Computed values

[r2SCAN+rVV10] C₇H₁₃NO₄ [Pc]: calculated band gap = 5.45 eV